DFT results

tetragonal Al8Zn16Ag7LiO32 (I-42m) by r2SCANh -> formation enthalpy -1.90 eV/atom
orthorhombic Mg2AgF5 (Cmcm), conduction-band electrons by r2SCAN with spin–orbit coupling -> peak thermoelectric power factor per relaxation time at 300 K 3.2 ×10¹⁰ W/(m K² s), peak thermoelectric power factor per relaxation time at 600 K 9.1 ×10¹⁰ W/(m K² s), peak thermoelectric power factor per relaxation time at 900 K 17 ×10¹⁰ W/(m K² s)
orthorhombic TaZrSiGe3 (Pmm2), superlattice with 1/1 periodicity by SCAN (remark: doubtful: it includes the strain energy of another functional's geometry) -> formation enthalpy -0.31 eV/atom
trigonal PtAgB (P-3m1), under uniaxial strain of -2% in the [11-20] direction by HSE06 hybrid DFT (remark: doubtful: the cells may differ in a second way, such as a distortion that only some of them made, so their differences needn't come from the stated change) -> DOS within ~0.4 eV of EF 0.302 states/eV per atom
monoclinic Tm3NdS6 (P2_1/m) by r2SCAN meta-GGA -> average electronic contribution to the dielectric constant 6.30, average static dielectric constant 15.5, mean energy ⟨ħω⟩ of the polar phonon modes 37 meV, average phonon energy ⟨ħω⟩ 23 meV
tetragonal mercury cobalt thiocyanate (HgCo(SCN)4) (I-4) by HSE06 hybrid DFT -> theoretical smallest direct gap 3.52 eV, theoretical fundamental gap including spin–orbit effects 3.33 eV
hexagonal IrRuInBa3O9 (P6_3mc) by r2SCAN meta-GGA -> compression modulus 128 GPa
orthorhombic Zr2As2TeS (Imm2) by r2SCAN meta-GGA -> average partial charge on zirconium by Bader partitioning 1.77 e, average partial charge on arsenic by Bader partitioning -0.84 e, average partial charge on tellurium by Bader partitioning -0.74 e, average partial charge on sulfur by Bader partitioning -1.12 e
tetragonal IrBa2O4 (I4/mmm), F substituting for O (next to 1 Ir), 1 of 20 replaced by r2SCAN meta-GGA -> unit cell dimension a 4.024 angstrom, unit-cell parameter c 13.38 angstrom, mean shortest interatomic distance from the doping site 2.269 angstrom, volumetric strain based on volume per atom 0.848 %
NaSc7Ta4WC9F6 (Cm) by r2SCAN meta-GGA -> cell volume per atom 12.8 Å3/atom
monoclinic AuRbBr2Cl (C2/m) by r2SCAN+rVV10 -> electron effective mass 0.16 m_0
monoclinic disodium carbonate (Na2CO3) (C2/m) by r2SCAN meta-GGA -> electron density-of-states effective mass 0.62 m_0, effective conduction band density of states (300 K) 1.2e+19 cm^-3, energy separation between the two lowest conduction bands 1.18 eV, hole mass 3.5 m_0, hole DOS mass mdh 5.2 m_0, effective density of states in the valence band at 300 K 3e+20 cm^-3